{"compound": "Ti2VRh5", "space_group": "Pbam", "method": "r2SCAN", "Ti 3d PDOS per atom integrated over occupied states": 2.7, "centroid of the occupied Ti 3d PDOS (EF = 0) [eV]": -2.87, "V 3d PDOS per atom integrated over occupied states": 3.7, "centroid of the occupied V 3d PDOS (EF = 0) [eV]": -2.91, "Rh 4d PDOS per atom integrated over occupied states": 8.3, "centroid of the occupied Rh 4d PDOS (EF = 0) [eV]": -3.26}
{"compound": "Zr2FeSb", "space_group": "P21/m", "method": "r2SCAN", "Zr 4d PDOS per atom integrated over occupied states": 3.2, "centroid of the occupied Zr 4d PDOS (EF = 0) [eV]": -1.86, "Fe 3d PDOS per atom integrated over occupied states": 6.8, "centroid of the occupied Fe 3d PDOS (EF = 0) [eV]": -2.22, "Sb 5s PDOS per atom integrated over occupied states": 1.5, "centroid of the occupied Sb 5s PDOS (EF = 0) [eV]": -10.39}
{"compound": "Zr4PtGa", "space_group": "P4/mcc", "method": "r2SCAN", "Ga 4p PDOS per atom integrated over occupied states": 2.5, "centroid of the occupied Ga 4p PDOS (EF = 0) [eV]": -2.11}
{"compound": "RbCeZnS3", "space_group": "Cmcm", "method": "r2SCAN+rVV10", "Rb 4p PDOS per atom integrated over occupied states": 6.0, "rubidium 4p band centre (filled states only, valence band top at zero) [eV]": -11.75, "Ce 5d PDOS per atom integrated over occupied states": 1.8, "Ce 4f PDOS per atom integrated over occupied states": 1.3, "cerium 4f band centre (filled states only, valence band top at zero) [eV]": -0.35, "Zn 3d PDOS per atom integrated over occupied states": 10}
{"compound": "C10H13NO3", "space_group": "P-1", "method": "r2SCAN+rVV10", "N 2p PDOS per atom integrated over occupied states": 2.6, "nitrogen 2p band centre (filled states only, valence band top at zero) [eV]": -7.10}
{"compound": "LaMg2GaSi", "space_group": "I4mm", "method": "r2SCAN", "La 5d PDOS per atom integrated over occupied states": 2.3, "centroid of the occupied La 5d PDOS (EF = 0) [eV]": -2.12, "La 4f PDOS per atom integrated over occupied states": 0.1, "centroid of the occupied La 4f PDOS (EF = 0) [eV]": -1.57, "Ga 4s PDOS per atom integrated over occupied states": 1.3, "centroid of the occupied Ga 4s PDOS (EF = 0) [eV]": -6.66}
{"compound": "ordered La2ZnIn0.5Al0.5", "space_group": "R-3m", "method": "r2SCAN", "La 5d PDOS per atom integrated over occupied states": 2.4, "centroid of the occupied La 5d PDOS (EF = 0) [eV]": -1.61, "La 4f PDOS per atom integrated over occupied states": 0.1, "centroid of the occupied La 4f PDOS (EF = 0) [eV]": -0.88, "Zn 3d PDOS per atom integrated over occupied states": 10, "centroid of the occupied Zn 3d PDOS (EF = 0) [eV]": -7.15}
{"compound": "La4Al3O10", "space_group": "I4/mmm", "method": "r2SCAN", "O 2p PDOS per atom integrated over occupied states": 5.0, "centroid of the occupied O 2p PDOS (EF = 0) [eV]": -6.45}
{"compound": "PbMgCdO4", "space_group": "Imma", "method": "r2SCAN", "O 2p PDOS per atom integrated over occupied states": 5.1, "oxygen 2p band centre (filled states only, valence band top at zero) [eV]": -1.66}
{"compound": "TiV5W4", "space_group": "P4/mmm", "method": "r2SCAN", "Ti 3d PDOS per atom integrated over occupied states": 2.9, "centroid of the occupied Ti 3d PDOS (EF = 0) [eV]": -1.23, "V 3d PDOS per atom integrated over occupied states": 3.9, "centroid of the occupied V 3d PDOS (EF = 0) [eV]": -1.54, "W 5d PDOS per atom integrated over occupied states": 5.1, "centroid of the occupied W 5d PDOS (EF = 0) [eV]": -2.20}
{"compound": "ScPaTe4", "space_group": "C2/m", "method": "r2SCAN+rVV10", "Sc 3d PDOS per atom integrated over occupied states": 1.7, "scandium 3d band centre (filled states only, valence band top at zero) [eV]": -1.76, "Pa 6d PDOS per atom integrated over occupied states": 2.9, "Pa 5f PDOS per atom integrated over occupied states": 1.6, "protactinium 5f band centre (filled states only, valence band top at zero) [eV]": -1.04, "Te 5s PDOS per atom integrated over occupied states": 1.7}
{"compound": "C11H11NOS2", "space_group": "P-1", "method": "r2SCAN+rVV10", "N 2p PDOS per atom integrated over occupied states": 3.5, "nitrogen 2p band centre (filled states only, valence band top at zero) [eV]": -7.47, "S 3p PDOS per atom integrated over occupied states": 4.1, "sulfur 3p band centre (filled states only, valence band top at zero) [eV]": -3.15}
{"compound": "La5YAg6", "space_group": "Cmmm", "method": "r2SCAN", "Ag 4d PDOS per atom integrated over occupied states": 9.7, "centroid of the occupied Ag 4d PDOS (EF = 0) [eV]": -5.09}
{"compound": "La3Co2In7", "space_group": "Cmmm", "method": "r2SCAN", "La 5d PDOS per atom integrated over occupied states": 2.2, "centroid of the occupied La 5d PDOS (EF = 0) [eV]": -1.88, "La 4f PDOS per atom integrated over occupied states": 0.1, "centroid of the occupied La 4f PDOS (EF = 0) [eV]": -1.22, "Co 3d PDOS per atom integrated over occupied states": 7.8, "centroid of the occupied Co 3d PDOS (EF = 0) [eV]": -1.86}
{"compound": "ordered PtGe0.25Si0.75", "space_group": "Pm", "method": "r2SCAN", "Pt 5d PDOS per atom integrated over occupied states": 8.9, "centroid of the occupied Pt 5d PDOS (EF = 0) [eV]": -4.94, "Ge 4s PDOS per atom integrated over occupied states": 1.5, "centroid of the occupied Ge 4s PDOS (EF = 0) [eV]": -9.72, "Ge 4p PDOS per atom integrated over occupied states": 2.8, "centroid of the occupied Ge 4p PDOS (EF = 0) [eV]": -5.00}
{"compound": "SrIr2Ga5", "space_group": "Immm", "method": "r2SCAN", "Ir 5d PDOS per atom integrated over occupied states": 8.1, "centroid of the occupied Ir 5d PDOS (EF = 0) [eV]": -2.97, "Ga 4s PDOS per atom integrated over occupied states": 1.1, "centroid of the occupied Ga 4s PDOS (EF = 0) [eV]": -6.60, "Ga 4p PDOS per atom integrated over occupied states": 2.1, "centroid of the occupied Ga 4p PDOS (EF = 0) [eV]": -3.61}
{"compound": "Au12Zn3In", "space_group": "P4/mmm", "method": "r2SCAN", "In 5p PDOS per atom integrated over occupied states": 2.5, "centroid of the occupied In 5p PDOS (EF = 0) [eV]": -4.28}
{"compound": "YRh3Cu2", "space_group": "P6/mmm", "method": "r2SCAN", "Y 4d PDOS per atom integrated over occupied states": 2.0, "centroid of the occupied Y 4d PDOS (EF = 0) [eV]": -2.63, "Rh 4d PDOS per atom integrated over occupied states": 8.4, "centroid of the occupied Rh 4d PDOS (EF = 0) [eV]": -2.55, "Cu 3d PDOS per atom integrated over occupied states": 9.6, "centroid of the occupied Cu 3d PDOS (EF = 0) [eV]": -3.21}
{"compound": "RhIrZnSn", "space_group": "F-43m", "method": "r2SCAN", "Rh 4d PDOS per atom integrated over occupied states": 8.6, "centroid of the occupied Rh 4d PDOS (EF = 0) [eV]": -2.99, "Ir 5d PDOS per atom integrated over occupied states": 8.4, "centroid of the occupied Ir 5d PDOS (EF = 0) [eV]": -3.25, "Zn 3d PDOS per atom integrated over occupied states": 10, "centroid of the occupied Zn 3d PDOS (EF = 0) [eV]": -7.84}
{"compound": "C18H30N8NiO10", "space_group": "P-1", "method": "r2SCAN+rVV10", "Ni 3d PDOS per atom integrated over occupied states": 8.2, "nickel 3d band centre (filled states only, valence band top at zero) [eV]": -1.25, "C 2p PDOS per atom integrated over occupied states": 2.5, "carbon 2p band centre (filled states only, valence band top at zero) [eV]": -5.44, "O 2p PDOS per atom integrated over occupied states": 4.9, "oxygen 2p band centre (filled states only, valence band top at zero) [eV]": -3.97}
{"compound": "BaPdCr2O8", "space_group": "P-3", "method": "r2SCAN", "Ba 5p PDOS per atom integrated over occupied states": 5.9, "barium 5p band centre (filled states only, valence band top at zero) [eV]": -11.63, "Pd 4d PDOS per atom integrated over occupied states": 8.2, "palladium 4d band centre (filled states only, valence band top at zero) [eV]": -2.64, "Cr 3d PDOS per atom integrated over occupied states": 3.9, "chromium 3d band centre (filled states only, valence band top at zero) [eV]": -4.90}
{"compound": "La4PdGa", "space_group": "C2/c", "method": "r2SCAN", "La 5d PDOS per atom integrated over occupied states": 2.2, "centroid of the occupied La 5d PDOS (EF = 0) [eV]": -1.32, "La 4f PDOS per atom integrated over occupied states": 0.1, "centroid of the occupied La 4f PDOS (EF = 0) [eV]": -1.14, "Pd 4d PDOS per atom integrated over occupied states": 9.2, "centroid of the occupied Pd 4d PDOS (EF = 0) [eV]": -3.52}
{"compound": "CuP2", "space_group": "P21/c", "method": "r2SCAN", "Cu 3d PDOS per atom integrated over occupied states": 9.7, "copper 3d band centre (filled states only, valence band top at zero) [eV]": -2.95, "P 3p PDOS per atom integrated over occupied states": 3.6, "phosphorus 3p band centre (filled states only, valence band top at zero) [eV]": -4.80}
{"compound": "C28H22Br4O4", "space_group": "P-1", "method": "r2SCAN+rVV10", "C 2p PDOS per atom integrated over occupied states": 2.7, "carbon 2p band centre (filled states only, valence band top at zero) [eV]": -5.26, "H 1s PDOS per atom integrated over occupied states": 0.6, "hydrogen 1s band centre (filled states only, valence band top at zero) [eV]": -5.69, "O 2p PDOS per atom integrated over occupied states": 4.6, "oxygen 2p band centre (filled states only, valence band top at zero) [eV]": -4.45}
{"compound": "Ti6C2O3N", "space_group": "C2/m", "method": "r2SCAN", "Ti 3d PDOS per atom integrated over occupied states": 2.6, "centroid of the occupied Ti 3d PDOS (EF = 0) [eV]": -3.62, "C 2p PDOS per atom integrated over occupied states": 3.4, "centroid of the occupied C 2p PDOS (EF = 0) [eV]": -4.30, "O 2p PDOS per atom integrated over occupied states": 5.0, "centroid of the occupied O 2p PDOS (EF = 0) [eV]": -6.85}
{"compound": "Hf2TiN3", "space_group": "I4/mmm", "method": "r2SCAN", "Hf 5d PDOS per atom integrated over occupied states": 2.3, "centroid of the occupied Hf 5d PDOS (EF = 0) [eV]": -5.04, "Ti 3d PDOS per atom integrated over occupied states": 2.6, "centroid of the occupied Ti 3d PDOS (EF = 0) [eV]": -3.21, "N 2p PDOS per atom integrated over occupied states": 4.2, "centroid of the occupied N 2p PDOS (EF = 0) [eV]": -5.70}
{"compound": "Ag2HfF8", "space_group": "P-3m1", "method": "r2SCAN", "Ag 4d PDOS per atom integrated over occupied states": 9.3, "silver 4d band centre (filled states only, valence band top at zero) [eV]": -1.81, "Hf 5d PDOS per atom integrated over occupied states": 1.4, "hafnium 5d band centre (filled states only, valence band top at zero) [eV]": -3.66, "F 2p PDOS per atom integrated over occupied states": 5.6, "fluorine 2p band centre (filled states only, valence band top at zero) [eV]": -2.60}
{"compound": "Ti5Sn2C3", "space_group": "R-3m", "method": "r2SCAN", "Ti 3d PDOS per atom integrated over occupied states": 2.8, "centroid of the occupied Ti 3d PDOS (EF = 0) [eV]": -2.80, "Sn 5s PDOS per atom integrated over occupied states": 1.4, "centroid of the occupied Sn 5s PDOS (EF = 0) [eV]": -7.86, "Sn 5p PDOS per atom integrated over occupied states": 2.9, "C 2p PDOS per atom integrated over occupied states": 3.4}
{"compound": "C7H11Cl3O", "space_group": "P-1", "method": "r2SCAN+rVV10", "Cl 3p PDOS per atom integrated over occupied states": 5.1, "chlorine 3p band centre (filled states only, valence band top at zero) [eV]": -3.34}
{"compound": "BaAg2SnSe4", "space_group": "I222", "method": "r2SCAN+rVV10", "Sn 5p PDOS per atom integrated over occupied states": 2.1, "Se 4p PDOS per atom integrated over occupied states": 4.8, "selenium 4p band centre (filled states only, valence band top at zero) [eV]": -3.43}
{"compound": "C8H12Cl6N6O2Sn", "space_group": "P-1", "method": "r2SCAN+rVV10", "O 2p PDOS per atom integrated over occupied states": 4.7, "oxygen 2p band centre (filled states only, valence band top at zero) [eV]": -3.04, "N 2p PDOS per atom integrated over occupied states": 3.7, "nitrogen 2p band centre (filled states only, valence band top at zero) [eV]": -5.87, "H 1s PDOS per atom integrated over occupied states": 0.5, "hydrogen 1s band centre (filled states only, valence band top at zero) [eV]": -6.90}
{"compound": "CaPt2Zn3", "space_group": "P6/mmm", "method": "r2SCAN", "Pt 5d PDOS per atom integrated over occupied states": 9.4, "centroid of the occupied Pt 5d PDOS (EF = 0) [eV]": -3.52, "Zn 3d PDOS per atom integrated over occupied states": 10, "centroid of the occupied Zn 3d PDOS (EF = 0) [eV]": -7.59}